{"formula": "monoclinic CuBSSe", "sg": "Cc", "xc": "HSE06", "calculated smallest direct gap [eV]": 2.394, "median energy of the optical transitions [eV]": 6.753}